Calculated properties

- PtRhTa in Imm2: r²SCAN mean Bader charge (Ta) 1.50 e, mean Bader charge (Rh) -0.58 e, mean Bader charge (Pt) -0.91 e
- CrAlO₂ in R-3m: HSE magnetic moment 0.0 μB per atom
- In₆Hf in Fm-3m: MACE-MPA-0 (machine-learned potential) formation energy -0.1 eV per atom
- Ga₃NiSr₃ in C2/m: r²SCAN elastic constant (C11) 45.5 GPa, elastic constant (C12) 24.2 GPa, elastic constant (C13) 28.1 GPa, elastic constant (C22) 50.6 GPa, elastic constant (C23) 35.9 GPa, elastic constant (C33) 68.6 GPa
- LaBi3S6 in P21/m, electrons: HSE06 + spin-orbit coupling Seebeck coefficient at 300 K (doping 1e+18 per cm³) -488 μV/K, Seebeck coefficient at 300 K (doping 1e+19 per cm³) -296 μV/K, Seebeck coefficient at 300 K (doping 1e+20 per cm³) -135 μV/K
- Sn₃Pt₄LaBa₂ in P-4m2: r²SCAN absorption of a small sphere in water (400 to 700 nm) 21 μm²/μm³, absorption of a small sphere in water (700 to 1350 nm) 7.2 μm²/μm³
- Fe₆MgSc₁₂ in Im-3: r²SCAN field gradient Vzz (Sc) -2.63 ×10²¹ V/m², field gradient's asymmetry (Sc) 0.11, quadrupole coupling size (Sc) 14.0 MHz, highest NQR line (Sc) 3.00 MHz, field gradient Vzz (Mg) 0.00 ×10²¹ V/m², field gradient Vzz (Fe) -4.24 ×10²¹ V/m²
- ScHf4N5 in I4/m, dilute Nb solute: r²SCAN (remark: it replaces Hf) heat of solution at saturation 0.39 eV, change of volume -1.6 Å³ per solute atom
- Mg₂Si₅N₈ in Cc: r²SCAN electron mass (along b) 0.43 m_e, electron mass (at 31° from c) 0.43 m_e, electron mass (at 31° from the normal to the bc plane) 0.48 m_e
- Ti4FeCo5 in P4/mmm: r²SCAN colour CIELAB (L*) 77, colour CIELAB (a*) 3, colour CIELAB (b*) -2, colour CIELAB (C*) 3
- zinc-blende gallium phosphide, complex of an O dopant on a P site and a S dopant on a P site (O_{P}–S_{P}): HSE (remark: the host may rearrange around O_P–S_P(0)) binding energy (positive if they attract) (Fermi level at mid-gap) 0.36 eV, binding energy (positive if they attract) (Fermi level at the conduction band's bottom) 0.98 eV, binding energy (positive if they attract) (between neutral defects) 1.74 eV
- Pd(111)–MoSSe monolayer (Se side down) interface: r2SCAN+rVV10 with HSE06 band edges (remark: this method failed a lab check: a barrier's change between two contacts, against spectra) electron barrier 1.14 eV, hole barrier 0.806 eV
- SrBi2Ta2O9 in Aea2: r²SCAN energy above hull 5 meV/atom, cohesive energy 6.01 eV/atom, density 8.61 g/cm³, formation energy with spin-orbit coupling -2.528 eV/atom; vs observed: SrBi2Ta2O9 (Cmc21): density 8.801 g/cm³ (from XRD lattice parameters)
- Rb₂CuV₂O₁₂P₂ in P2₁/c: r²SCAN elastic constant (C11) 76.0 GPa, elastic constant (C12) 22.9 GPa, elastic constant (C13) 21.5 GPa, elastic constant (C22) 67.1 GPa, elastic constant (C23) 30.8 GPa, elastic constant (C33) 86.3 GPa
- Sr5Pu3O12 in P-62m: HSE theoretical gap of one spin 4.70 eV
- Cr₂InBS₆ in P2₁/c: r2SCAN+rVV10 formation energy -0.8 eV per atom
- Y6RuRh5 in Cmmm, (010) surface, ending in Y2Rh2 over Y2RuRh: r²SCAN surface energy 1.4 J/m²
- La₃ONSe₂ in C2/m: r²SCAN mean longitudinal polar phonon 36 meV
- AgInGa5 in P4/mmm, -1.2% biaxial strain in the (110) plane: r2SCAN+SOC volume 20 Å³ per atom
- Rh₂NiSc₃ in P4/mmm: r²SCAN width of hyperbolic range 0.00 eV, mean interband ε2 from 800 to 2500 nm 34
- scandium niobate in Pnc2, absolute temperature 300 K: r²SCAN cubic forces at classical thermal displacements percent of harmonic 14, four phonon percent of heat carrying phonons scattering 3, tunnelling percent of conductivity 6
- Re3P4 in C2/m: r²SCAN vibrational free energy (50 K) 48 meV/atom, vibrational free energy (100 K) 46 meV/atom, vibrational free energy (200 K) 35 meV/atom, vibrational free energy (298 K) 15 meV/atom, vibrational free energy (600 K) -87 meV/atom, vibrational free energy (1000 K) -280 meV/atom
- NbHg₃F₆ in P-31m: r2SCAN+rVV10 permittivity at 633 nm (ε1) -5.6, permittivity at 633 nm (ε2) 0.92
- Er2NiAs2 in P63/mmc, holes: r2SCAN + spin-orbit coupling (remark: The undoped crystal's own electrons and holes change the coefficient by 10 μV/K or more up to 10²¹ per cm³ at 300 K, up to 10²¹ at 600 K and up to 10²¹ at 900 K, and the second set's often at heavier doping and lower temperature too. Those values, of which some even have their sign reversed, hang on the overlap, and on giving electrons and holes the same relaxation time. r2SCAN can close a real gap. In the DFT code and without spin-orbit coupling, HSE06 gives these bands no gap) Seebeck coefficient at 300 K (doping 1e+18 per cm³) -10 μV/K, Seebeck coefficient at 300 K (doping 1e+19 per cm³) -10 μV/K, Seebeck coefficient at 300 K (doping 1e+20 per cm³) -8 μV/K, Seebeck coefficient at 300 K (doping 1e+21 per cm³) 0 μV/K